{"compound": "Rb2U3S6", "space_group": "C2/m", "method": "r2SCAN+rVV10", "energy above the ground-state hull [meV atom⁻¹]": 9, "cohesive energy per atom [eV/atom]": 5.26, "density [g/cc]": 5.31, "DFT+SOC formation energy [eV/atom]": -1.777}
{"compound": "cobalt chromate (CoCrO4)", "space_group": "#62", "method": "r2SCAN+U", "energy above the ground-state hull [meV atom⁻¹]": 63, "density [g/cc]": 3.88, "observed": "CoCrO4 (phase not stated): density 4 g/cm³ (298 K)"}
{"compound": "Ca3Si2As4", "space_group": "P21/c", "method": "r2SCAN", "energy above the ground-state hull [meV atom⁻¹]": 0.0, "cohesive energy per atom [eV/atom]": 4.00, "density [g/cc]": 3.69}
{"compound": "Er2(C2O4)(HPO3)2·4H2O", "space_group": "P-1", "method": "r2SCAN", "remark": "4f levels left out", "energy above the ground-state hull [meV atom⁻¹]": 114, "density [g/cc]": 3.58}
{"compound": "chromium tetraphosphide (CrP4)", "space_group": "#15", "method": "r2SCAN", "energy above the ground-state hull [meV atom⁻¹]": 0.0, "cohesive energy per atom [eV/atom]": 3.72, "density [g/cc]": 3.76}
{"compound": "HfCs4Se4", "space_group": "#121", "method": "r2SCAN+rVV10", "energy above the ground-state hull [meV atom⁻¹]": 29, "cohesive energy per atom [eV/atom]": 3.82, "density [g/cc]": 4.54, "DFT+SOC formation energy [eV/atom]": -1.527}
{"compound": "rubidium metaarsenite (RbAsO2)", "space_group": "#57", "method": "r2SCAN", "energy above the ground-state hull [meV atom⁻¹]": 0.0, "cohesive energy per atom [eV/atom]": 3.97, "density [g/cc]": 4.01}
{"compound": "Tl2K2RbCl5", "space_group": "#71", "method": "r2SCAN+rVV10", "energy above the ground-state hull [meV atom⁻¹]": 16, "cohesive energy per atom [eV/atom]": 3.24, "density [g/cc]": 3.90, "DFT+SOC formation energy [eV/atom]": -1.806}
{"compound": "Sr2RuO5", "space_group": "Pnma", "method": "r2SCAN", "energy above the ground-state hull [meV atom⁻¹]": 14, "cohesive energy per atom [eV/atom]": 5.17, "density [g/cc]": 5.57}
{"compound": "GdV(PO4)2", "space_group": "C2", "method": "r2SCAN+U", "energy above the ground-state hull [meV atom⁻¹]": 32, "density [g/cc]": 4.62}
{"compound": "RbNp(PO4)2", "space_group": "C2/m", "method": "r2SCAN+U", "energy above the ground-state hull [meV atom⁻¹]": 33, "density [g/cc]": 4.16}
{"compound": "Y2LaK3Te6", "space_group": "#12", "method": "r2SCAN+rVV10", "energy above the ground-state hull [meV atom⁻¹]": 4, "cohesive energy per atom [eV/atom]": 4.25, "density [g/cc]": 4.60, "DFT+SOC formation energy [eV/atom]": -1.680}